When thenardite (Na₂SO₄) is calculated with r2SCAN, the cell volume V is 698.9 Å³ and the number of formula units Z is 8. When BaAu₂AlSn (space group #129) is calculated with MACE-MPA-0 (machine-learned potential), the conventional cell volume is 252.6 Å³ and the number of atoms in the cell is 10. We ran PBE on Na₅MgSiAs (space group #59) and found that its volume of the conventional unit cell (16 atoms) is 397.0 Å³ and its volume per atom is 24.81 Å³. When PdAuSn (space group #107) is calculated with r2SCAN, the cell volume (Z = 2) is 109.7 Å³. We ran SevenNet-l3i5 (machine-learned potential) on TlSnF3 (space group Pm-3m) and found that its unit cell volume is 105.0 Å³ and its number of formula units Z is 1. When KBaW₂O₃N₃ (space group #36) is calculated with r2SCAN, the cell volume V (Z = 4) is 566.8 Å³. We ran r2SCAN on Ni₂Ag₂In₅Bi (space group #156) and found that its cell volume (Z = 1) is 211.6 Å³ and its volume per atom is 21.16 Å³. When AlGa5N6 (space group P-6m2) is calculated with PBE+D3(BJ), the cell volume (12 atoms) is 156.9 Å³. When SrNiAg (space group I4/mmm) is calculated with r2SCAN, the unit cell volume is 278.4 Å³ and the number of atoms in the cell is 12. When USbTe (space group P4/nmm) is calculated with r2SCAN+rVV10, the unit cell volume (Z = 2) is 173.2 Å³. When Li2PdO2 (space group Immm) is calculated with PBEsol, the unit cell volume (Z = 2) is 102.7 Å³. We ran r2SCAN on Cu₄Pd₂Co₈NiPt (space group #139) and found that its volume of the conventional unit cell is 382.5 Å³ and its number of formula units Z is 2.